DFT results

r²SCAN gives Ti2CrNiRh2Al2 in P-4m2, #115 a modulus of the chromium nuclear quadrupole coupling e²Qq/h of 1.36 MHz, a position of the highest-frequency peak in the chromium NQR spectrum of 0.681 MHz, a principal EFG component Vzz at the Ni site of -0.81 ×10²¹ V/m², a Ni-site field-gradient asymmetry parameter of 0.00, a modulus of the nickel nuclear quadrupole coupling e²Qq/h of 3.16 MHz and a position of the highest-frequency peak in the nickel NQR spectrum of 1.58 MHz. r²SCAN gives SrRuAs2 in P4/nmm, #129 a modulus of the ruthenium nuclear quadrupole coupling e²Qq/h of 53.7 MHz and a position of the highest-frequency peak in the ruthenium NQR spectrum of 16.1 MHz. r²SCAN predicts that Na2BeSe2 in Ibam, #72 has a modulus of the beryllium nuclear quadrupole coupling e²Qq/h of 0.019 MHz, a position of the highest-frequency peak in the beryllium NQR spectrum of 0.010 MHz, a principal EFG component Vzz at the Se site of -10.1 ×10²¹ V/m² and a Se-site field-gradient asymmetry parameter of 0.11. r2SCAN+rVV10 predicts that PbYInCl6 in P-31c has a modulus of the indium nuclear quadrupole coupling e²Qq/h of 18.7 MHz, a position of the highest-frequency peak in the indium NQR spectrum of 3.11 MHz, a principal EFG component Vzz at the Cl site of -4.97 ×10²¹ V/m², a Cl-site field-gradient asymmetry parameter of 0.27, a modulus of the chlorine nuclear quadrupole coupling e²Qq/h of 9.81 MHz and a position of the highest-frequency peak in the chlorine NQR spectrum of 4.96 MHz. r2SCAN+rVV10 gives PdCr3Te8 in R-3m, #166 a modulus of the chromium nuclear quadrupole coupling e²Qq/h of 1.64 MHz and a position of the highest-frequency peak in the chromium NQR spectrum of 0.830 MHz. r2SCAN+rVV10 predicts that C7H13BF3N in P21/m, #11 has a modulus of the nitrogen nuclear quadrupole coupling e²Qq/h of 2.20 MHz and a position of the highest-frequency peak in the nitrogen NQR spectrum of 1.67 MHz. r²SCAN gives Ba2CuAu6Sn in C2/m a modulus of the copper nuclear quadrupole coupling e²Qq/h of 18.3 MHz, a position of the highest-frequency peak in the copper NQR spectrum of 9.21 MHz, a principal EFG component Vzz at the Sn site of 6.14 ×10²¹ V/m² and a Sn-site field-gradient asymmetry parameter of 0.23. r²SCAN gives ordered Ba1.5Ca0.5Zn in P4/mmm, #123 a modulus of the zinc nuclear quadrupole coupling e²Qq/h of 1.56 MHz and a position of the highest-frequency peak in the zinc NQR spectrum of 0.469 MHz.